DFT results

YMgRh4Ga2 (P4/mmm, No. 123) by DFT (r2SCAN) -> Mg–Rh nearest-neighbor distance 2.65 Å, Rh–Ga nearest-neighbor distance 2.65 Å, Y–Rh nearest-neighbor distance 2.76 Å
Nb5Ge (Cmmm), (100) surface by DFT (LDA) -> E_vac − E_F 4.68 eV